First-principles data

HSE06 gives yttrium dioxycarbonate (Y2O2(CO3)) (No. 63) (remark: without LO-TO splitting) a highest phonon wavenumber at q = 0 (without LO–TO splitting) of 1623 1/cm.
r2SCAN+rVV10 gives Cs5I4Br (No. 44) an atomic volume of 46.7 Å^3/atom.
derived from diffusion Monte Carlo on cohesion (with LDA's fixed nodes, against r2SCAN+rVV10) predicts that scandium oxide bromide (ScOBr) (No. 59) has a cohesive-energy reduction from diffusion quantum Monte Carlo of 0.31 eV atom⁻¹.
derived from harmonic phonons (r2SCAN+U, with PBEsol+U's Born charges) gives Li7Cr2O6F3 (No. 12) a harmonic volumetric heat capacity at 298 K (r2SCAN+U) of 3.78 MJ/(m³·K).
r²SCAN gives MnNiPdZn2 (No. 10) a net magnetic moment μ of 0.77 μB per atom.
r2SCAN+D3(BJ) gives a two-dimensional crystal of PdTa2Se5 (No. 63) (1-layer-thick film) a cleavage energy Ecl of 0.40 J/m2.
Measurements on BeS (F-43m) at ambient pressure find a band gap of 5.5 eV. HSE06 gives zinc blende beryllium monosulfide (No. 216) (pressure: 9 GPa) a calculated band gap of 3.85 eV.
PBE predicts that the +1.5%-strained H2N–Si–Si–NH2 dimer configuration has a strain and crowding energy E_strain+crowding of 0.13 eV per dimer and an ionisation potential of 3.49 eV.